Calculated properties

formula; symmetry; functional; E above hull [meV/atom]; atomization energy per atom [eV/atom]; DOS at EF [per eV per atom]; unrenormalized Sommerfeld coefficient γ0 [mJ/(mol K²)]; crystal density [g/cm3]; heat of formation with spin-orbit effects included [eV/atom]
Hg4K3; No. 71; r²SCAN; 14; 0.90; 0.50; 8.33; 5.97; -0.291